{"formula": "Ge2SeS3", "sg": "Cm", "case": "holes", "xc": "r2SCAN + spin-orbit coupling", "Seebeck coefficient S at T = 300 K and doping concentration 1e+18 cm⁻³ [μV/K]": 658, "Seebeck coefficient S at T = 300 K and doping concentration 1e+19 cm⁻³ [μV/K]": 460, "Seebeck coefficient S at T = 300 K and doping concentration 1e+20 cm⁻³ [μV/K]": 267, "Seebeck coefficient S at T = 300 K and doping concentration 1e+21 cm⁻³ [μV/K]": 103}
{"formula": "Sr2Ag4Sn3Sb", "sg": "P-4m2", "xc": "DFT-r2SCAN", "DOS at E_F with SOC [per eV per atom]": 0.38}
{"formula": "trigonal RbCaInCl₆", "sg": "P3̄1c, no. 163", "xc": "r2SCAN+rVV10 shifted to the HSE06 gap", "direct optical absorption onset E_onset at 1 μm⁻¹ [eV]": 5.53, "calculated absorption onset relative to the band gap [eV]": 0.13, "direct optical absorption onset E_onset at 10 μm⁻¹ [eV]": 5.71, "589 nm absorption coefficient due to k-conserving transitions [per μm]": 0.00, "ideal PCE at 0.5 μm absorber thickness (direct transitions only) [%]": 0.0}
{"formula": "hexagonal Fe(IO₃)₃", "sg": "P6₃, no. 173", "xc": "r2SCAN shifted to the HSE06 gap", "direct optical absorption onset E_onset at 1 μm⁻¹ [eV]": 3.81, "calculated absorption onset relative to the band gap [eV]": 0.07, "direct optical absorption onset E_onset at 10 μm⁻¹ [eV]": 4.09, "589 nm absorption coefficient due to k-conserving transitions [per μm]": 0.00, "ideal PCE at 0.5 μm absorber thickness (direct transitions only) [%]": 0.2}
{"formula": "TiO2", "sg": "P-3m1", "xc": "r2SCAN+U", "ΔH_f [eV/atom]": -3.13, "expt.": "TiO2 (phase not stated): formation enthalpy = -938.7 kJ/mol (298 K)"}
{"formula": "Y2AuGe", "sg": "Amm2", "case": "on the lattice of Y2PdGe", "xc": "DFT-r2SCAN", "frequency of the lowest Γ-point optical mode (negative values denote imaginary frequencies) [1/cm]": 88.11}
{"formula": "Ni6Zn2Al", "sg": "P-62m", "xc": "DFT-r2SCAN", "bulk resistivity times mean free path along the axis where the product is largest [×10⁻¹⁶ Ω m²]": 13.2}
{"formula": "TaRh2Pd", "sg": "P4/mmm", "xc": "DFT-r2SCAN", "EFG tensor eigenvalue V_zz for Ta [×10²¹ V/m²]": -1.95, "EFG asymmetry (Ta)": 0.00, "Ta quadrupolar coupling constant C_Q (absolute value) [MHz]": 149, "highest Ta NQR frequency [MHz]": 32.0, "EFG tensor eigenvalue V_zz for Rh [×10²¹ V/m²]": -4.61, "EFG asymmetry (Rh)": 0.37}
{"formula": "orthorhombic CoBiS", "sg": "Pmn2₁, no. 31", "xc": "DFT-HSE06", "remark": "doubtful", "calculated smallest direct gap [eV]": 0.538}
{"formula": "orthorhombic ScTi₂N", "sg": "Cmmm, no. 65", "xc": "DFT-HSE06", "frequency of the lowest Γ-point optical mode (negative values denote imaginary frequencies) [1/cm]": 199.6}
{"formula": "tetragonal Zr₁₀CrSb₄As", "sg": "I422, no. 97", "xc": "DFT-r2SCAN", "bulk modulus B_0 [GPa]": 117}
{"formula": "cubic YRh₂In", "sg": "Fm3̄m, no. 225", "xc": "DFT-r2SCAN", "mass per unit volume [g/cc]": 9.47, "energy relative to the most stable decomposition products [meV/atom]": -44, "crystal binding energy relative to isolated atoms [eV/atom]": 5.16, "density of states at the Fermi energy [per eV per atom]": 0.25}
{"formula": "rhombohedral CaPdAlGe", "sg": "R3m, no. 160", "xc": "vdW-DF2", "ΔH_f [eV/atom]": -0.62}
{"formula": "triclinic Sr₃Ge₂B₆O₁₆", "sg": "P1̄, no. 2", "xc": "an estimate of Ce³⁺'s light (r2SCAN+U ΔSCF and a learned potential's force constants, scaled to measurement)", "estimated photon energy of 5d → 4f emission from trivalent cerium [eV]": 3.38}
{"formula": "rhombohedral GaPO₄", "sg": "R3̄, no. 148", "xc": "DFT-r2SCAN", "EFG tensor eigenvalue V_zz for Ga [×10²¹ V/m²]": 1.67, "EFG asymmetry (Ga)": 0.71, "Ga quadrupolar coupling constant C_Q (absolute value) [MHz]": 6.89, "highest Ga NQR frequency [MHz]": 3.72, "EFG tensor eigenvalue V_zz for P [×10²¹ V/m²]": 0.75, "EFG asymmetry (P)": 0.50}
{"formula": "tetragonal BaCo₂V₂O₈", "sg": "I4₁/acd, no. 142", "xc": "r2SCAN+U", "Co quadrupolar coupling constant C_Q (absolute value) [MHz]": 101, "highest Co NQR frequency [MHz]": 21.6, "EFG tensor eigenvalue V_zz for V [×10²¹ V/m²]": 1.27, "EFG asymmetry (V)": 0.42, "V quadrupolar coupling constant C_Q (absolute value) [MHz]": 1.59, "highest V NQR frequency [MHz]": 0.335}
{"formula": "RbKMoS4", "sg": "P21/m", "xc": "DFT-HSE06", "calculated bandgap energy [eV]": 2.35}
{"formula": "orthorhombic Fe₁₄GaGe", "sg": "Cmmm, no. 65", "xc": "r2SCAN + spin-orbit coupling", "magnetic polarization J (spin only) [T]": 2.21}
{"formula": "monoclinic Sc₂V₃O₈", "sg": "C2/m, no. 12", "xc": "DFT-r2SCAN", "maximum atomic magnetic moment μ_max [μ_B]": 1.38, "saturation magnetic polarisation J_s [T]": 0.00, "FM stabilisation energy against the most favourable competing order [meV per magnetic atom]": -16}
{"formula": "trigonal ScTiTe₂", "sg": "P3̄m1, no. 164", "xc": "DFT-r2SCAN", "maximum atomic magnetic moment μ_max [μ_B]": 1.55, "saturation magnetic polarisation J_s [T]": 0.00, "unsigned degree of spin polarisation at E_F [%]": 0.00, "FM stabilisation energy against the most favourable competing order [meV per magnetic atom]": -126}
{"formula": "cubic Y₁₂Fe₆Bi", "sg": "Im3̄, no. 204", "xc": "DFT-r2SCAN", "shear modulus G [GPa]": 24.1, "E [GPa]": 62.7, "Poisson's ratio (μ)": 0.30, "mass per unit volume [g/cc]": 5.56, "bulk modulus −V(∂P/∂V) [GPa]": 52.8, "universal anisotropy index (5G_V/G_R + K_V/K_R − 6)": 0.14}
{"formula": "tetragonal Tl₂CdSnS₄", "sg": "I4̄2m, no. 121", "case": "temperature: 300", "xc": "Boltzmann equation in r2SCAN", "mean phonon Γ/ω at 300 K (r2SCAN BTE) [%]": 20.50}
{"formula": "tetragonal Cr₂CoB₂", "sg": "P4/mbm, no. 127", "xc": "DFT-r2SCAN", "d(log moment)/d(log volume)": 1.37, "bulk modulus −V(∂P/∂V) [GPa]": 252}
{"formula": "orthorhombic RbKS", "sg": "Pnma, no. 62", "case": "T = 300 K", "xc": "r2SCAN+rVV10", "frequency at 50% cumulative lattice thermal conductivity for 100 nm grains [1/cm]": 40, "frequency at 90% cumulative lattice thermal conductivity for 100 nm grains [1/cm]": 142}
{"formula": "L10 NiPt", "sg": "P4/mmm", "case": "dilute W solute", "xc": "DFT-r2SCAN", "remark": "it replaces Ni; with a chemical potential of -0.16 eV for the replaced atom", "E_sol relative to the pure solute element [eV]": -0.85}
{"formula": "hexagonal Hf₆CoSb₂", "sg": "P6̄2m, no. 189", "xc": "DFT-r2SCAN", "Sb quadrupolar coupling constant C_Q (absolute value) [MHz]": 33.6, "highest Sb NQR frequency [MHz]": 10.1}
{"formula": "monoclinic Co₂Pd₅Pt₅", "sg": "C2/m, no. 12", "xc": "DFT-r2SCAN", "DOS at E_F with SOC [per eV per atom]": 1.01}
{"formula": "monoclinic ScSe₂", "sg": "C2/m, no. 12", "case": "S_Se, 4i, frac. coords. 0.19 0 0.72, growth conditions minimizing the defect's E_form", "xc": "r2SCAN with HSE06 band edges", "defect formation enthalpy with the Fermi energy at midgap [eV]": 0.08}
{"formula": "rhombohedral Ga₃O₃(PO₄)", "sg": "R3m, no. 160", "case": "N_O, 3a (0, 0, 0.82)", "xc": "r2SCAN with HSE06 band edges", "number of unpaired electrons in the +1 charge state": 2, "number of unpaired electrons in the 0 charge state": 1, "number of unpaired electrons in the -1 charge state": 0.00}
{"formula": "cubic SrN₂O₆ (111) contacted by cubic Au (111)", "xc": "r2SCAN+rVV10 with HSE06 band edges", "remark": "this method failed a lab check: a barrier's change between two metals on one substrate", "Schottky barrier height for electrons [eV]": 0.745, "Schottky barrier height for holes [eV]": 5.04}
{"formula": "scheelite-type SrCrO₄", "xc": "DFT-r2SCAN", "shear modulus G [GPa]": 32, "E [GPa]": 85}
{"formula": "TiNb2Rh9", "sg": "P4/mmm", "xc": "DFT-r2SCAN", "remark": "metallic, and in good metals electrons carry most of the heat", "B/G ratio": 1.72, "longitudinal speed of sound [km/s]": 6.49, "transverse sound velocity [km/s]": 3.71, "average speed of sound [km/s]": 4.12, "Debye temperature T_D [K]": 506, "theoretical minimum κ_L [W/m·K]": 1.3}